DFT-PBEsol gives CuIn2AsS2 (I-4m2, no. 119) a volume of 23 Å3/atom.
r2SCAN+rVV10 predicts that BiAsTeSe2 (R3m, no. 160) has a conduction-band density-of-states effective mass of 0.14 m_e, an effective conduction band density of states (300 K) of 1.3e+18 cm^-3, an energy separation to the next conduction band of 0.62 eV, an effective mass (holes) of 0.32 m_e, a hole DOS effective mass of 0.32 m_e and a VB effective density of states at room temperature of 4.5e+18 cm^-3.
DFT-r2SCAN gives Hf3PbB4 (P-6m2, no. 187) a heat of formation of -0.8 eV atom⁻¹.
DFT-HSE06 gives Sr4CrRe2O12 (R-3m, no. 166) a calculated single-spin-channel band gap of 2.91 eV.
DFT-r2SCAN predicts that a neutral Sb-on-Pd antisite in Pd2Sn4Sb (R-3m) (28-atom cell, from the pure elements) has a formation energy of 2.0 eV.
r2SCAN+rVV10 gives In2TeCl (Pmmn, no. 59) an orbital-resolved DOS at EF for In 5s (eV⁻¹ per In atom) of 0.19, an orbital-resolved DOS at EF for In 5p (eV⁻¹ per In atom) of 0.093, an orbital-resolved DOS at EF for Te 5s (eV⁻¹ per Te atom) of 0.022, an orbital-resolved DOS at EF for Te 5p (eV⁻¹ per Te atom) of 0.22 and an orbital-resolved DOS at EF for Cl 3p (eV⁻¹ per Cl atom) of 0.092.
DFT-r2SCAN predicts that MgFe3Pd12 (P4/mmm, no. 123) has a shortest Fe–Pd bond length of 2.68 Å, a nearest-neighbour Pd–Pd distance of 2.72 Å and a shortest Mg–Pd bond length of 2.74 Å.
DFT-r2SCAN gives Ta5Al2Sn (Fmmm, no. 69) a Sn 5p PDOS per atom integrated over occupied states of 2.9 and a Sn 5p-band center vs. EF (occupied states) of -3.61 eV.
r2SCAN+rVV10 with HSE06 band edges predicts that P4_12_12 TeO2(101) deposited on I4/mmm CaO2(001) has a ΔEv (TeO2 relative to CaO2) of -0.87 eV and a ΔEc (TeO2 relative to CaO2) of -1.86 eV.
DFT-r2SCAN gives Ta3SbS8 (P6_3mc, no. 186) a CIELAB lightness L* of 64, an a* value of 6, a yellowness (b*) of -3 and a C*ab of 6.
r2SCAN+rVV10 gives Rb2MnNp2Te6 (C2/m) a Mn local moment of 4.31 μ_B and a Np local moment of 3.56 μ_B.
DFT-HSE06 gives Sr4CrRuO8 (Cmmm, no. 65) a high-frequency dielectric constant of 5.10, a RI of 2.26, a birefringence δ of 0.235, a reflectance in the transparent region below the gap of 0.149 and an electronic contribution to the polarizability of 25.9 Å³ per formula unit.
DFT-r2SCAN predicts that Ag4MnSe4 (I-42m, no. 121) has a logarithmic derivative of the magnetic moment with respect to volume of 0.71 and a K of 44.1 GPa.
DFT-PBEsol predicts that YbZn2P2 (P-3m1, no. 164) (remark: doubtful) has a calculated band gap of 0.0 eV.
DFT-PBEsol predicts that Ag2HgGeSe4 (I-42m) has a lowest q = 0 optical phonon frequency ν_opt (minus sign if imaginary) of -47.16 1/cm.
DFT-r2SCAN predicts that VCrMn2 (P4/mmm, no. 123) has an elastic constant C11 of 216 GPa, an elastic constant C12 of 37.0 GPa, an elastic constant C13 of 39.3 GPa, an elastic constant C33 of 211 GPa, an elastic constant C44 of 88.5 GPa and an elastic constant C66 of 87.0 GPa.
DFT-r2SCAN predicts that Zn3MnSe4 (I-42m) has a mean Mn spin magnetic moment including the spin polarization it induces of 5 μ_B.
r2SCAN with spin–orbit coupling gives holes in K3HSe2O8 (C2/c) (remark: The holes are so heavy that they may hop rather than move in bands, which the calculation assumes) a (S²σ/τ)_max at room temperature of 6.2 ×10¹⁰ W/(m K² s).
DFT-PBEsol predicts that tellurium(IV) oxide (TeO2) (C2, no. 5) (at 3 GPa) has a lowest q = 0 optical phonon frequency ν_opt (minus sign if imaginary) of 119.0 1/cm, an isotropic average of the lattice thermal conductivity tensor at room temperature of 3.076 W/(m K) and a mean phonon thermal conductivity κph at room temperature, excluding phonon-isotope scattering of 3.088 W/(m K). In experiments on TeO2 (paratellurite, P41212) at ambient pressure, the thermal conductivity is 3 W/(m K) (single crystal).
DFT-r2SCAN gives Sr4Ir4AlCdSi2 (I4mm) a lowest q = 0 optical phonon frequency ν_opt (minus sign if imaginary) of 76.97 1/cm.
r2SCAN with hybrid band edges gives the a-ZrO2–GaN interface (remark: a learned potential made the glass) a hole injection barrier of 1.15 eV. As measured, the interface of GaN with ZrO2 has a valence band offset of 1 eV (GaN's edge is the higher, film, ZrO2 by atomic layer deposition, XPS).
PET-MAD-S 1.6 (machine-learned potential) predicts that AuCuF6 (R-3, no. 148) (+4.5% shear strain between [0001] and [11-20]) has a lowest q = 0 optical phonon frequency ν_opt (minus sign if imaginary) of 87.83 1/cm.
DFT-HSE06 predicts that C6H4AgN5 (P-1) has a calculated band gap of 4.0 eV.
vdW-DF-C09 predicts that NbAu2 (Cmcm, no. 63) (remark: doubtful: it includes the strain energy of another functional's geometry) has a heat of formation of -0.1 eV atom⁻¹.
DFT-r2SCAN gives Na2TlPuO6 (P2_1/c, no. 14) a calculated band gap of 1.5 eV.
DFT-r2SCAN predicts that RhSi3As2 (P1) has an elastic constant C24 of -32.3 GPa, an elastic constant C25 of -19.3 GPa, an elastic constant C26 of 11.7 GPa, an elastic constant C34 of 9.9 GPa, an elastic constant C35 of 9.0 GPa and an elastic constant C36 of -8.0 GPa.
DFT-HSE06 gives a nearest-neighbor v_O–v_Zn pair in indium gallium zinc oxide (InGaZnO4) (P2/m, no. 10) (an ordered alloy) a pair binding energy (v_O²⁺ + v_Zn²⁻ -> (v_O–v_Zn)⁰, positive means attraction) of 1.97 eV.
DFT-r2SCAN predicts that Ho2Pd2Pb (P4/mbm, no. 127) has a Drude plasma energy of 4.4 eV, a vF,rms of 0.59 ×10⁶ m/s, a N_↑(EF) + N_↓(EF) of 0.48 per eV per atom, an EPC constant λ of 0.40, a transport electron-phonon coupling constant of 0.45 and a phonon energy ħω where cumulative λtr(ω) reaches λtr/2 of 8.9 meV.
DFT-r2SCAN gives Ag2CuSbS4 (I-42m) (at 300 K) a phonon frequency at which cumulative κ_lat reaches 50% of the total of 35 1/cm and a phonon frequency at which cumulative κ_lat reaches 90% of the total of 110 1/cm.
r2SCAN+rVV10 gives Cmc21 Zn2PN3(100) on Pmc21 AlGaN2(100) [wurtzite (11-20)] a work of separation per unit area of 4.05 J m⁻², a minimum interfacial distance of 1.94 Å and an interfacial dipole shift of -0.62 eV.
DFT-r2SCAN gives Sc4GaC2Sb (P-6m2, no. 187) a CIELAB lightness L* of 76, an a* value of 0.00, a yellowness (b*) of 9 and a C*ab of 9.
DFT-r2SCAN predicts that the 193Ir Mössbauer parameters of Ca3Ir2Sn4 (C2/m, no. 12) has an Ir isomer shift relative to Ir metal of 0.02 mm/s.